DFT results

[r2SCAN+rVV10] CsKTe (P4/nmm): electron effective mass = 0.28 m_0
[SCAN] La5NaS8 (I-4): electron effective mass = 0.73 m_0
[HSE] W3Ge2Si4 (C222) (remark: doubtful: the gap is so narrow that the bands may be inverted): electron effective mass = 0.36 m_0
[rev-vdW-DF2] VTeI (P21/m) (remark: doubtful): electron effective mass = 1.27 m_0
[r2SCAN+rVV10] Sn(SeO3)2 (R3): electron effective mass = 1.40 m_0
[r²SCAN] TlHF2 (I4/mcm): electron effective mass = 0.48 m_0
[HSE06+D3] IBr3 (P-1): electron effective mass = 0.48 m_0
[r2SCAN+rVV10] Tl3Sb2AsTe6 (C2/m): electron effective mass = 0.13 m_0